compound; space group; case; method; remark; result
B2 RhIn; -; -1% isotropic strain within the (001) plane; WC; -; "D(E) averaged from about 0.2 eV below to about 0.2 eV above EF 0.478 states/eV per atom; avg. Fermi velocity vF 4.804 10⁵ m/s"
MgY3Sc3Se8; R-3m; neutral H interstitial, 30-atom cell, from the pure elements; DFT-LDA; doubtful: it includes the strain energy of another functional's geometry; defect formation enthalpy ΔHf 0.0 eV
Ba4YPt3O12; C2/m; -; r²SCAN; -; second-order elastic constant C46 6.5 GPa
cubic MnFeRhSi; F-43m, #216; -; r²SCAN; -; "unscreened Drude ħω_p 2.26 eV; energy of the lowest-lying plasmon 19.88 eV; total solar absorptance of an opaque surface 46 %; luminous transmittance T_lum for a 10 nm thin film 21 %; mean imaginary part of the interband dielectric function from 800 to 2500 nm 37"
tetragonal Sc2RuAl; P4/mmm, #123; P = 1.5 GPa; r²SCAN; -; lowest optical-branch frequency at the BZ center (negative for an imaginary mode) 164.6 cm^-1
tetragonal Mg5RhPt4; P4/mmm, #123; -; r²SCAN; -; density of states at the Fermi energy 0.30 per eV per atom
orthorhombic strontium stannate; Imma, #74; under biaxial strain of +2% in the (100) plane, other dimensions fixed; rigid-ion Morse (force field); -; "E(ε) − E(0) 11.31 meV per atom; mean in-plane stress σ∥ (positive = tensile) 6.429 GPa"
antifluorite Na2Te(111)/rhombohedral LaAlO3(0001) heterojunction; -; -; r²SCAN+rVV10 with HSE06 band edges; -; "valence band offset Ev(Na2Te) − Ev(LaAlO3) 2.69 eV; conduction band offset Ec(Na2Te) − Ec(LaAlO3) 0.16 eV"
hexagonal ScNiGa; P-62m, #189; +3% uniaxial deformation along [1-100]; GGA-PBEsol; doubtful; E(ε) − E(0) 5.091 meV per atom
Ti2Ni; I4/mcm; -; r²SCAN; The state that began with all its spins parallel has lost its moments, and lies 22 meV per spin above this order in r2SCAN, which is far less than parallel spins do in the model. So its spins don't follow the model, and none of these values can be relied on; average on-site plus induced spin moment μs per Ti 0.88 μ_B
Ba5Sb2O2; P4/mmm; electrons; r²SCAN+SOC; The undoped crystal's own electrons and holes change the coefficient by 10 μV/K or more up to 10¹⁸ per cm³ at 600 K and up to 10¹⁹ at 900 K, and the second set's often at heavier doping and lower temperature too. Those values hang on the gap, and on giving electrons and holes the same relaxation time. r2SCAN usually makes a gap too narrow. HSE06 gives these bands a gap of 0.68 eV; "S at carrier concentration 1e+18 cm⁻³ and T = 900 K -129 uV/K; S at carrier concentration 1e+19 cm⁻³ and T = 900 K -288 uV/K; S at carrier concentration 1e+20 cm⁻³ and T = 900 K -142 uV/K"
HfO2-Ta2O5-La2O3 glass (16.2 mol% Ta2O5 and 13.6 mol% La2O3, balance HfO2); -; -; r²SCAN+rVV10; a learned potential made the glass; "harmonic cV at 500 K 0.332 J g⁻¹ K⁻¹; harmonic cV at 600 K 0.343 J g⁻¹ K⁻¹"